Compound & Method & Remark & Relaxed-ion inverse interface capacitance [m²/F] & Extra SiO₂-equivalent thickness with electronic and lattice screening [Å] \\
\hline
Fm-3m CaF2(111) on I4/mmm WSi2(110) & r2SCAN+rVV10 & an idealized interface; this method failed its lab check & -2.7 & -0.9 \\